Calculated properties

Within PBEsol, AuPd3Sr2Ge4 [C222] is found to have a volume of the unit cell of 395.9 Å³ and a number of atoms in the cell of 20.
CuPt-ordered In2PAs [R3m] was studied in r²SCAN, where its volume of the unit cell (hexagonal axes) equals 325.0 Å³, its number of formula units Z equals 3 and its volume per atom equals 27.08 Å³.
Within HSE06, AsSeI [P2_1/c] (remark: it relaxed far from the starting structure) is found to have a volume of the unit cell (Z = 4) of 429.5 Å³.
Within r2SCAN+U+rVV10, TiAl2Cl8 [C2/c] is found to have a volume of the unit cell (44 atoms) of 1127 Å³.
NaLiAg4Cl6 [Cmmm] was studied in PET-OMat-S+D3(BJ) (machine-learned potential), where its volume of the unit cell equals 490.1 Å³, its number of formula units Z equals 2 and its volume per atom equals 20.42 Å³.
Within rev-vdW-DF2, Ge2TeSe6 [C2/m] is found to have a volume of the unit cell of 439.4 Å³ and a number of formula units Z of 2.
Within r2SCAN+rVV10, defect chalcopyrite cadmium gallium telluride is found to have a volume of the unit cell of 447.4 Å³, a number of formula units Z of 2 and a volume per atom of 31.96 Å³.
Pd2Rb3CsH8 [P-4] was studied in LDA, where its volume of the unit cell equals 276.1 Å³, its number of formula units Z equals 1 and its volume per atom equals 19.72 Å³.
BaMnCO3F2 [P6_3/m] was studied in r2SCAN+U, where its volume of the unit cell (Z = 2) equals 206.2 Å³ and its volume per atom equals 12.89 Å³.
Within r²SCAN, PbPtBaH2 [P6_3/mmc] is found to have a volume of the unit cell of 193.7 Å³ and a number of formula units Z of 2.
Within MACE-MPA-0 (machine-learned potential), PbAs2Ta2O9 [I4/mmm] is found to have a volume of the unit cell (28 atoms) of 377.3 Å³.
Ni5Mn4 [I4/mmm] was studied in MEAM (force field) (remark: not the ground state), where its volume of the unit cell equals 209.0 Å³, its number of atoms in the cell equals 18 and its volume per atom equals 11.61 Å³.
Ti3PtGeSi3 [Pm] was studied in PET-OMat-S (machine-learned potential), where its volume of the unit cell (8 atoms) equals 129.3 Å³.
Within r²SCAN, IrNi3 [P6_3/mmc] is found to have a volume of the unit cell of 93.12 Å³ and a number of formula units Z of 2.
Within MACE-MPA-0 (machine-learned potential), K2Li8TaNbO10 [P1] is found to have a volume of the unit cell of 253.0 Å³ and a number of formula units Z of 1.
AlTi4C2 [Cmcm] was studied in r²SCAN, where its volume of the unit cell (28 atoms) equals 369.9 Å³ and its volume per atom equals 13.21 Å³.
Within r²SCAN, RbSe [P-6m2] is found to have a volume of the unit cell of 156.9 Å³, a number of atoms in the cell of 4 and a volume per atom of 39.23 Å³.
Within PBEsol, GeBiSbSe4 [I-4m2] is found to have a volume of the unit cell of 364.7 Å³ and a number of atoms in the cell of 14.
Within PET-OMAD-S (machine-learned potential), CdAg2SiS2Se2 [Fmm2] is found to have a volume of the unit cell of 742.0 Å³ and a number of formula units Z of 4.
Within r²SCAN, CsTbS2 [P63/mmc] is found to have a volume of the unit cell (8 atoms) of 234.9 Å³.
Within PBEsol, TaCaBa2S6 [C2/m] is found to have a volume of the unit cell of 494.3 Å³, a number of formula units Z of 2 and a volume per atom of 24.72 Å³.
Within PBEsol, Mo5Ta [P2/m] is found to have a volume of the unit cell (Z = 1) of 94.18 Å³.
Within MACE-MPA-0 (machine-learned potential), Li2MnO2 [P-3m1] is found to have a volume of the unit cell (5 atoms) of 48.40 Å³.
PbSi4O9 [C2] was studied in r²SCAN, where its volume of the unit cell equals 311.5 Å³ and its number of atoms in the cell equals 28.